## Ni3Sb/c-BN(110) Schottky junction
r2SCAN with HSE06 band edges results
remark: this method failed its lab check
electron barrier: 2.73 eV
hole barrier: 3.05 eV

## Pm-3m LaZn(100) on Fm-3m SnF3(100)
r2SCAN+rVV10 with HSE06 band edges results
remark: this method failed a lab check: a barrier's change between two metals on one substrate
electron barrier: 0.30 eV
hole barrier: 3.67 eV